First-principles data

## MnPd3Ge2 (space group Pnma)
DFT-r2SCAN results
convex hull distance ΔE_hull: 0.0 meV/atom
cohesive energy Ec: 4.35 eV per atom
electronic density of states at the Fermi level N(EF): 0.29 per eV per atom
Sommerfeld parameter γ from the bare DOS at EF: 4.02 mJ/(mol K²)
volumetric mass density: 9.55 g/cm^3

## CaNi2Sn2 (space group C2/m)
DFT-r2SCAN results
convex hull distance ΔE_hull: 22 meV/atom
cohesive energy Ec: 3.97 eV per atom
electronic density of states at the Fermi level N(EF): 0.56 per eV per atom
Sommerfeld parameter γ from the bare DOS at EF: 6.60 mJ/(mol K²)
volumetric mass density: 6.49 g/cm^3
energy of formation including the spin-orbit interaction: -0.392 eV per atom

## Ag4AuZn5 (space group P4/mmm)
DFT-r2SCAN results
convex hull distance ΔE_hull: 24 meV/atom
cohesive energy Ec: 2.30 eV per atom
electronic density of states at the Fermi level N(EF): 0.22 per eV per atom
Sommerfeld parameter γ from the bare DOS at EF: 5.3 mJ/(mol K²)
volumetric mass density: 10.23 g/cm^3
energy of formation including the spin-orbit interaction: -0.074 eV per atom

## Ti4Mn3Rh (space group Pmmm)
DFT-r2SCAN results
convex hull distance ΔE_hull: 17 meV/atom
cohesive energy Ec: 4.57 eV per atom
electronic density of states at the Fermi level N(EF): 0.59 per eV per atom
Sommerfeld parameter γ from the bare DOS at EF: 11.20 mJ/(mol K²)
volumetric mass density: 6.95 g/cm^3

## Mg6RuGa2 (space group P-62m)
DFT-r2SCAN results
convex hull distance ΔE_hull: 61 meV/atom
cohesive energy Ec: 2.58 eV per atom
electronic density of states at the Fermi level N(EF): 0.28 per eV per atom
Sommerfeld parameter γ from the bare DOS at EF: 5.94 mJ/(mol K²)
volumetric mass density: 3.83 g/cm^3

## CaRu4Si2 (space group Cmmm)
DFT-r2SCAN results
convex hull distance ΔE_hull: 72 meV/atom
cohesive energy Ec: 5.72 eV per atom
electronic density of states at the Fermi level N(EF): 0.31 per eV per atom
Sommerfeld parameter γ from the bare DOS at EF: 5.11 mJ/(mol K²)
volumetric mass density: 7.59 g/cm^3

## La5Al2As (space group I4/mcm)
DFT-r2SCAN results
convex hull distance ΔE_hull: 76 meV/atom
cohesive energy Ec: 4.34 eV per atom
electronic density of states at the Fermi level N(EF): 0.88 per eV per atom
Sommerfeld parameter γ from the bare DOS at EF: 16.64 mJ/(mol K²)
volumetric mass density: 5.79 g/cm^3

## Hf3Co2Ir (space group P4/mmm)
DFT-r2SCAN results
convex hull distance ΔE_hull: 22 meV/atom
cohesive energy Ec: 6.55 eV per atom
electronic density of states at the Fermi level N(EF): 0.52 per eV per atom
Sommerfeld parameter γ from the bare DOS at EF: 7.44 mJ/(mol K²)
volumetric mass density: 14.2 g/cm^3
energy of formation including the spin-orbit interaction: -0.616 eV per atom